r2SCAN predicts that LaY2Ge6 [Imma] has a magnetic moment per formula unit of 0.00 μB.
PBE predicts that MnNiPd [Imm2] has a magnetic moment per formula unit of 0.00 μB.
r2SCAN gives TaNi6Al [Fm-3m] a magnetic moment per formula unit of 0.00 μB.
r2SCAN predicts that CsNaSnF6 [Pbcn] has a magnetic moment per formula unit of 0.00 μB.
r2SCAN gives Na2Zn6O7 [C2/m] a magnetic moment per formula unit of 0.00 μB.
PBE gives FePd [Pm-3m] (remark: not the ground state) a magnetic moment per formula unit of 3.44 μB.
r2SCAN gives TaVSb4 [Cm] a magnetic moment per formula unit of 0.00 μB.
r2SCAN predicts that CaFeO2 [P-421m] has a magnetic moment per formula unit of 0.00 μB.